First-principles data

Crystal	Symmetry	Method	Remark	Result
LiCaBiSe₃	Cm	at 0 K, r²SCAN+rVV10	-	maximum clamped Pockels coefficient r^S 296.42 pm/V; maximum n³r (clamped) 18244.8 pm/V; clamped (n³r/ε)_max with ε along the field 117.27 pm/V
hcp Re	P63/mmc	DFT (PBE)	doubtful	Fermi-surface average of v_F 5.004 10⁵ m/s